DFT results

[PBE] Na3YBr6 (space group P-31m): calculated smallest direct gap = 4.39 eV
[PBE] (11-20) rhombohedral Al4C3 surface, 6.7 Å film (remark: doubtful: it includes the strain energy of another functional's geometry): surface energy per unit area = 1.92 J m-2